DFT results

cubic InP (space group F-43m), under biaxial strain of -2.25% in the (110) plane
functional: DFT (r2SCAN)
lowest optical phonon at the zone centre (negative if imaginary): 303.5 cm⁻¹
mean lattice thermal conductivity at 300 K: 70.31 W/(m K)
mean lattice thermal conductivity at 300 K with a single isotope of each element: 71.08 W/(m K)
measured: unstrained InP (cubic, F-43m): thermal conductivity = 68 W/(m K) (300 K)

Cd5Hg2S6Se (space group Imm2), +1% strain applied along the [100] axis
functional: DFT-PBEsol
lowest optical phonon at the zone centre (negative if imaginary): 21.26 cm⁻¹

V5Ge (space group Cmmm), at a pressure of 10 GPa
functional: hybrid DFT (HSE06)
lowest optical phonon at the zone centre (negative if imaginary): 147.5 cm⁻¹

Nb4Ta3Mo2 (space group P-3m1)
functional: DFT-PBEsol
lowest optical phonon at the zone centre (negative if imaginary): 84.50 cm⁻¹

Ta2Pt (space group I4/mmm)
functional: hybrid DFT (HSE06)
lowest optical phonon at the zone centre (negative if imaginary): 101.0 cm⁻¹

WInCl6 (space group F-43m)
functional: PET-MAD-S 1.6 (machine-learned potential)
lowest optical phonon at the zone centre (negative if imaginary): -26.65 cm⁻¹

LaHS2 (space group P21/m), -2% strain applied along the [100] axis
functional: HISS
lowest optical phonon at the zone centre (negative if imaginary): 70.71 cm⁻¹

MgCd3S3Te (space group Pmn21), on the lattice of MgHg3S3Te
functional: DFT-PBEsol
lowest optical phonon at the zone centre (negative if imaginary): 36.04 cm⁻¹

NiNb (space group P21/m), with the lattice vectors of NiHf
functional: DFT (r2SCAN)
lowest optical phonon at the zone centre (negative if imaginary): 106.0 cm⁻¹

AgAlSe2 (space group P3m1)
functional: DFT (r2SCAN)
lowest optical phonon at the zone centre (negative if imaginary): 42.05 cm⁻¹

ordered YAl0.5In0.5Br4 (space group P-1), with the lattice vectors of Y2AlInI8
functional: rVV10
lowest optical phonon at the zone centre (negative if imaginary): -44.75 cm⁻¹

CoNi4 (space group I4/mmm)
functional: SevenNet-l3i5 (machine-learned potential)
lowest optical phonon at the zone centre (negative if imaginary): 127.6 cm⁻¹

ordered Cd0.6Zn0.4S0.2Te0.8 (space group Cm), under biaxial strain of -1.2% in the (010) plane
functional: DFT (r2SCAN)
lowest optical phonon at the zone centre (negative if imaginary): 31.98 cm⁻¹

Ag3PO4 (space group P-3m1), -0.5% uniaxial strain along [11-20]
functional: DFT (r2SCAN)
lowest optical phonon at the zone centre (negative if imaginary): 31.29 cm⁻¹

B20 NiSi, -2.4% strain applied along the [111] axis
functional: PET-OMat-S (machine-learned potential)
lowest optical phonon at the zone centre (negative if imaginary): 117.0 cm⁻¹

VFeRhPt (space group Pmmm)
functional: DFT-PBEsol
remark: doubtful
lowest optical phonon at the zone centre (negative if imaginary): 103.9 cm⁻¹